Calculated properties

According to r²SCAN+SOC, a NbHf$_2$C$_3$(10$\bar{1}$0) slab (P$\bar{3}$m1) (11.1 Å thick layer) has a density of electronic states g(E) within roughly 0.2 eV on either side of the Fermi level of 0.257 states/eV per atom. According to vdW-DF3-opt1, Sn$_2$Cu$_4$Ti$_3$ (P$\bar{6}$2m) has a density of electronic states g(E) within roughly 0.2 eV on either side of the Fermi level of 0.578 states/eV per atom. At the LAK level, W2B3 (Imm2) shows a density of electronic states g(E) within roughly 0.2 eV on either side of the Fermi level of 0.247 states/eV per atom. According to WC, a CuAg$_3$(110) slab (P4/mmm) (6.0 Å thick layer) (remark: doubtful) has a density of electronic states g(E) within roughly 0.2 eV on either side of the Fermi level of 0.383 states/eV per atom.